First-principles data

We ran PBEsol on Pb2SSe [Pmn21, orthorhombic] and found that its unit cell volume is 215.9 Å³, its number of formula units Z is 2 and its volume per atom is 26.99 Å³.
We ran AM05 on MgGeN2 [R3m, rhombohedral] and found that its unit cell volume (hexagonal axes) is 147.2 Å³ and its number of formula units Z is 3.
We ran PBEsol on Y3ScAs3S [Amm2] and found that its volume of the conventional unit cell (16 atoms) is 352.9 Å³.
We ran r2SCAN+rVV10 on GaInMn3As4 [R3m, rhombohedral] and found that its cell volume V (hexagonal axes) is 537.3 Å³, its number of atoms in the cell is 27 and its volume per atom is 19.90 Å³.
We ran r²SCAN on PdKCsO2 [C2/m, monoclinic] and found that its unit-cell volume is 373.3 Å³ and its number of atoms in the cell is 20.
When In5P3As2 [I-4m2] is calculated with SevenNet-0 (machine-learned potential), the unit cell volume is 549.7 Å³ and the number of formula units Z is 2.
We ran r²SCAN on In2Ga2TeS3Se2 [P1, triclinic] and found that its unit cell volume (10 atoms) is 273.3 Å³.
We ran vdW-DF2 on Ti2Ge [P4/nmm, tetragonal] and found that its unit-cell volume is 104.3 Å³ and its number of atoms in the cell is 6.